Simulation summary

Task: estimate the BEEF-vdW result for La4Cu4As3P (space group Imm2) (remark: doubtful: it includes the strain energy of another functional's geometry).
Answer: energy of mixing from LaCuP and LaCuAs in the P63/mmc structure 2.855 meV/atom